DFT results

compound  symmetry  theory  remark  electron band mass [m_e]
Cs2GeCl6  Fm-3m  r2SCAN+rVV10  -  0.63
CsSrYCl6  P312  r2SCAN+rVV10  -  5.40
NaBeInCl4  P21/m  r2SCAN+rVV10  -  0.95
Mg3Bi2S2Cl8  C2/m  r2SCAN+D4  -  0.99
RbK2AuO2  Pnnm  r²SCAN  -  1.00
CeO(SeO4)  C2/c  r²SCAN  -  36.00
K2CeReO6  P4mm  r2SCAN+U  -  2.20
Ta2NiRuSn2  I-42d  r²SCAN  -  0.75
Pb4SSe2Te  Pmm2  TASK  doubtful  0.33
C3H7PO2  P-1  r2SCAN+D3(BJ)  doubtful  4.64
Ba2GaAlTe5  Cmc21  r2SCAN+rVV10  -  0.33
ordered Cs0.25K0.75H  I4/mmm  r2SCAN+rVV10  -  0.54
Pu3SeBr7  P3m1  r2SCAN+rVV10  -  33.00
In6ReO12  R-3  r²SCAN  -  3.90
Rb2MnO4  Pnma  r2SCAN+U  -  5.10
Sr3Pb3SnS8  R-3m  r2SCAN+rVV10  -  0.49